Ti2NiAs (space group P21/m); PBEsol+DMFT; γ 8.644 mJ/(mol K²)